r2SCAN, harmonic, at constant volume predicts that cubic LiLaSb (space group No. 216) has an isochoric heat capacity at 298 K from r2SCAN harmonic lattice dynamics of 69.0 J/(mol K).
r2SCAN, harmonic, at constant volume predicts that BaPtC3 (space group P6/mmm) has an isochoric heat capacity at 298 K from r2SCAN harmonic lattice dynamics of 76.5 J/(mol K).
r2SCAN, harmonic, at constant volume predicts that tetragonal Ti₂IrCuSn₂ (space group No. 122) (element: Sn) has an isochoric heat capacity at 298 K from r2SCAN harmonic lattice dynamics of 139.8 J/(mol K).
r2SCAN, harmonic, at constant volume gives wurtzite InP (space group No. 186) an isochoric heat capacity at 298 K from r2SCAN harmonic lattice dynamics of 45.0 J/(mol K). As measured, InP (zincblende, F-43m) has a heat capacity of 45.2 J/(mol K) (298 K).
r2SCAN+rVV10, harmonic, at constant volume predicts that monoclinic Ba₄Ti₃SnO₁₂ (space group No. 8) has an isochoric heat capacity at 298 K from r2SCAN harmonic lattice dynamics of 404 J/(mol K).
r2SCAN, harmonic, at constant volume gives orthorhombic CsBaBi (space group No. 62) (element: Ba) an isochoric heat capacity at 298 K from r2SCAN harmonic lattice dynamics of 74.4 J/(mol K).
r2SCAN, harmonic, at constant volume gives orthorhombic RbRa₂Ta₃O₁₀ (space group No. 38) an isochoric heat capacity at 298 K from r2SCAN harmonic lattice dynamics of 323 J/(mol K).
r2SCAN, harmonic, at constant volume gives tetragonal K₂CoH₅ (space group No. 123) an isochoric heat capacity at 298 K from r2SCAN harmonic lattice dynamics of 103.2 J/(mol K).
r2SCAN, harmonic, at constant volume predicts that Li3H2F (space group Cmc21) has an isochoric heat capacity at 298 K from r2SCAN harmonic lattice dynamics of 90.6 J/(mol K).
r2SCAN+rVV10, harmonic, at constant volume gives vacancy-ordered double perovskite Cs₂SnI₆ (element: Cs) an isochoric heat capacity at 298 K from r2SCAN harmonic lattice dynamics of 221.4 J/(mol K).
r2SCAN+rVV10, harmonic, at constant volume gives tetragonal BrF₅ (space group No. 79) an isochoric heat capacity at 298 K from r2SCAN harmonic lattice dynamics of 119.4 J/(mol K).
r2SCAN, harmonic, at constant volume predicts that rhombohedral Y₇ScO₁₂ (space group No. 148) has an isochoric heat capacity at 298 K from r2SCAN harmonic lattice dynamics of 398 J/(mol K).